Computed values

* Ag2CuSnTe4 (C2): r²SCAN density of states within about 0.4 eV of the Fermi energy 0.471 states/eV per atom, total energy with respect to the I$\bar{4}$2m-ordered phase -8.064 meV/atom
* Ir$_{5}$Rh$_{3}$ (Cmmm, orthorhombic), Pt replacing Rh (next to 10 Ir and 2 Rh), site fraction 1/12: r²SCAN density of states within about 0.4 eV of the Fermi energy 1.065 states/eV per atom
* Al$_{5}$Co$_{4}$Fe (P4/mmm, tetragonal), neutral Fe vacancy, calculated in a cell of 40 atoms: r²SCAN (remark: doubtful) density of states within about 0.4 eV of the Fermi energy 0.348 states/eV per atom, spin polarization near E$_{F}$ 6.31 %, net spin magnetisation per cell 0.191 μ_B, highest spin moment of any atom 1.642 μ_B
* O$_{6}$Pt$_{2}$RhZn (Cmmm, orthorhombic), Cu replacing Pt, site fraction 1/6: vdW-DF-cx density of states within about 0.4 eV of the Fermi energy 0.418 states/eV per atom, spin polarization near E$_{F}$ -3.27 %
* W$_{2}$B (ditungsten boride) (I4/mcm, tetragonal): LAK density of states within about 0.4 eV of the Fermi energy 0.469 states/eV per atom
* Ag$_{3}$F$_{7}$Re (Cm, monoclinic): PBEsol density of states within about 0.4 eV of the Fermi energy 0.330 states/eV per atom, spin polarization near E$_{F}$ 90.02 %
* ordered Ba$_{0.5}$Sr$_{0.5}$ZnSi (P$\bar{6}$m2, hexagonal): r²SCAN density of states within about 0.4 eV of the Fermi energy 0.351 states/eV per atom
* Au$_{5}$Mo (P2/m, monoclinic), (001) in-plane biaxial strain of +1.6%, no out-of-plane cell relaxation: HISS density of states within about 0.4 eV of the Fermi energy 0.281 states/eV per atom, highest spin moment of any atom 3.073 μ_B
* Pt$_{2}$SiSnSr (P4/nmm, tetragonal): PBEsol (remark: doubtful: the cells may differ in a second way, such as a distortion that only some of them made, so their differences needn't come from the stated change) density of states within about 0.4 eV of the Fermi energy 0.442 states/eV per atom
* CN$_{3}$Zr$_{4}$ (P$\bar{1}$, triclinic), P replacing C, site fraction 1/4: HSE06 density of states within about 0.4 eV of the Fermi energy 0.260 states/eV per atom
* ScZn$_{2}$ (P6/mmm, hexagonal): HSE06 density of states within about 0.4 eV of the Fermi energy 0.494 states/eV per atom
* Zr2BiO2 (I4/mmm), neutral Zr-on-Bi antisite, 25-atom cell: WC density of states within about 0.4 eV of the Fermi energy 0.481 states/eV per atom
* NiP$_{2}$PdRu$_{2}$ (P$\bar{4}$m2, tetragonal): BEEF-vdW (remark: doubtful) density of states within about 0.4 eV of the Fermi energy 0.560 states/eV per atom
* nine-layer rhombohedral barium ruthenate, -3.6% strain along [11$\bar{2}$0], no Poisson relaxation: r²SCAN (remark: doubtful: the average over energy may be far from the value at the Fermi level itself, and can even change the other way) density of states within about 0.4 eV of the Fermi energy 0.571 states/eV per atom
* CoCr$_{7}$Mo$_{2}$Sc$_{2}$ (Cmm2, orthorhombic), near pair: HSEsol density of states within about 0.4 eV of the Fermi energy 0.592 states/eV per atom
* C$_{2}$NbW (Pmm2, orthorhombic), 1/1 SL: PBEsol density of states within about 0.4 eV of the Fermi energy 0.571 states/eV per atom
* Mg$_{2}$Ni$_{9}$Sc (R$\bar{3}$m, rhombohedral), (0001) in-plane biaxial strain of +2%, no out-of-plane cell relaxation: r²SCAN density of states within about 0.4 eV of the Fermi energy 0.917 states/eV per atom, spin polarization near E$_{F}$ -41.93 %, highest spin moment of any atom 0.406 μ_B, strain energy E$_{s}$ 10.44 meV/atom, average of the two in-plane principal stresses (tension taken as positive) 6.545 GPa
* Ag$_{2}$AlLaPb (I4mm, tetragonal), 1/1 SL: PBEsol+D3(BJ) density of states within about 0.4 eV of the Fermi energy 0.419 states/eV per atom
* Ta$_{3}$V$_{8}$Zr (P3m1, trigonal), neutral vanadium vacancy (site 3 of 4), calculated in a cell of 36 atoms: r²SCAN density of states within about 0.4 eV of the Fermi energy 1.115 states/eV per atom
* Sc3InS (R-3m), Zn substituting for In, 1 in 7: r²SCAN density of states within about 0.4 eV of the Fermi energy 0.545 states/eV per atom
* Ag$_{3}$Ga$_{2}$Sc$_{2}$ (C2/m, monoclinic), Hg replacing Ga, site fraction 1/8: r²SCAN+SOC density of states within about 0.4 eV of the Fermi energy 0.537 states/eV per atom
* Co2RhNi3Cd6 (Immm): HSEsol density of states within about 0.4 eV of the Fermi energy 0.342 states/eV per atom, spin polarization near E$_{F}$ -3.88 %, highest spin moment of any atom 1.952 μ_B
* Ba2Bi2O5 (Ima2), on the lattice of Ba2In2O5: PBEsol+D3(BJ) density of states within about 0.4 eV of the Fermi energy 0.146 states/eV per atom
* Ba$_{2}$P$_{2}$Sc (C2/c, monoclinic), Se replacing P, site fraction 1/12: r²SCAN density of states within about 0.4 eV of the Fermi energy 0.619 states/eV per atom
* CoFe$_{8}$Ni$_{2}$Pt$_{5}$ (P$\bar{1}$, triclinic), distant pair: vdW-DF2 density of states within about 0.4 eV of the Fermi energy 0.939 states/eV per atom, spin polarization near E$_{F}$ -29.37 %, net spin magnetisation per cell 52.12 μ_B, highest spin moment of any atom 2.749 μ_B
* B2 RuV, Ge replacing vanadium, site fraction 1/16: r²SCAN (remark: doubtful) density of states within about 0.4 eV of the Fermi energy 0.910 states/eV per atom, spin polarization near E$_{F}$ 54.91 %, net spin magnetisation per cell 10 μ_B, highest spin moment of any atom 1.091 μ_B
* Al$_{8}$CoIrPt$_{4}$ (C2/m, monoclinic), (010) in-plane biaxial strain of -2.4%, no out-of-plane cell relaxation: r²SCAN density of states within about 0.4 eV of the Fermi energy 0.160 states/eV per atom, strain energy E$_{s}$ 24.09 meV/atom, average of the two in-plane principal stresses (tension taken as positive) -11.49 GPa
* Hf2RuSi2 (P4/mbm), neutral Si interstitial, 30-atom cell: BLYP density of states within about 0.4 eV of the Fermi energy 0.412 states/eV per atom
* PdTe2 (P-3m1), Cd substituting for Pd, 16.7% Cd: LDA density of states within about 0.4 eV of the Fermi energy 0.509 states/eV per atom
* AlFeSi (I4mm, tetragonal): PBEsol density of states within about 0.4 eV of the Fermi energy 0.400 states/eV per atom, spin polarization near E$_{F}$ -14.03 %, highest spin moment of any atom 1.004 μ_B
* Au$_{3}$CuMg (C2/c, monoclinic): r²SCAN density of states within about 0.4 eV of the Fermi energy 0.281 states/eV per atom
* ordered LaPdZn$_{0.5}$Cd$_{0.5}$ (P$\bar{3}$m1, trigonal): PBEsol density of states within about 0.4 eV of the Fermi energy 0.725 states/eV per atom